Computed values

MnCa3O4 (space group C2/m, no. 12) was studied in rigid-ion Morse (force field), where its volume of the unit cell (Z = 2) equals 207.9 Å³.
Within r²SCAN+rVV10, Co2FeAl (space group Fm-3m) is found to have a unit cell volume (16 atoms) of 179.8 Å³.
Within DFT (LDA), Mo3WTe8 (space group Pmm2, no. 25) is found to have a unit cell volume of 290.0 Å³ and a number of atoms in the cell of 12.
Within PET-OMat-S (machine-learned potential), SnPd2La2 (space group Immm, no. 71) is found to have a volume of the unit cell of 248.3 Å³ and a number of atoms in the cell of 10.
Within DFT-HSE06, KCO2H (space group Cmcm) is found to have a cell volume (Z = 4) of 285.8 Å³.
Within r²SCAN+rVV10, CuCaN (space group P42/mmc, no. 131) is found to have a volume of the conventional unit cell (Z = 2) of 89.94 Å³ and a volume per atom of 14.99 Å³.
HfAl2PbO6 (space group R32, no. 155) was studied in DFT-PBEsol, where its conventional cell volume (hexagonal axes, Z = 3) equals 313.1 Å³ and its volume per atom equals 10.44 Å³.
Ag3AsS4 (space group Pmn21, no. 31) was studied in r²SCAN+rVV10, where its cell volume V equals 349.1 Å³ and its number of atoms in the cell equals 16.
HgBaS2 (space group R-3m, no. 166) was studied in DFT-r2SCAN, where its cell volume (hexagonal axes, Z = 3) equals 468.4 Å³ and its volume per atom equals 39.03 Å³.
BiAgLi2 (space group F-43m, no. 216) was studied in DFT-r2SCAN, where its cell volume V (Z = 4) equals 313.3 Å³.
Sn3CdSe2Te2 (space group R3m, no. 160) was studied in SevenNet-0 (machine-learned potential), where its volume of the unit cell (hexagonal axes, Z = 3) equals 701.6 Å³.
Ta2W2Ag (space group I4/mmm) was studied in DFT-PBEsol, where its unit cell volume equals 167.6 Å³ and its number of formula units Z equals 2.
Within rev-vdW-DF2, GaInAg2Te4 (space group I-4, no. 82) is found to have a conventional cell volume (16 atoms) of 534.7 Å³.
Au2InSb (space group P-6m2, no. 187) was studied in DFT-r2SCAN, where its volume of the unit cell equals 91.52 Å³, its number of formula units Z equals 1 and its volume per atom equals 22.88 Å³.
Ag3Pt (space group Pm-3m, no. 221) was studied in AM05, where its cell volume equals 64.21 Å³ and its number of atoms in the cell equals 4.
Within DFT-HSE06, TiVN (space group P4/nmm) is found to have a unit cell volume (Z = 2) of 64.79 Å³ and a volume per atom of 10.80 Å³.
W3Ti3Ge2Si (space group P-62m, no. 189) was studied in rMS-RPBEl, where its unit-cell volume (Z = 1) equals 138.5 Å³.
Within PET-OMat-S (machine-learned potential), SnGe2Te3 (space group Cm) is found to have a unit cell volume of 364.2 Å³ and a number of atoms in the cell of 12.
Within PET-MAD-S 1.6 (machine-learned potential), ZrLiNaSe3 (space group C2/m, no. 12) is found to have a conventional cell volume of 536.3 Å³ and a number of atoms in the cell of 24.
rock salt LaSb was studied in PET-OMat-S (machine-learned potential), where its volume of the unit cell equals 280.9 Å³ and its number of atoms in the cell equals 8.
Within DFT-PBE, Ni (space group I4/mmm, no. 139) is found to have a cell volume (2 atoms) of 21.82 Å³.
InZn5Ca6 (space group Cmmm, no. 65) was studied in DFT-r2SCAN, where its conventional cell volume equals 602.6 Å³, its number of atoms in the cell equals 24 and its volume per atom equals 25.11 Å³.
RbHfCl3 (space group P63/mmc) was studied in DFT-r2SCAN, where its unit cell volume equals 270.2 Å³, its number of atoms in the cell equals 10 and its volume per atom equals 27.02 Å³.
C13H18N2O5 (space group P-1, no. 2) was studied in r²SCAN+rVV10, where its unit cell volume equals 639.2 Å³ and its number of atoms in the cell equals 76.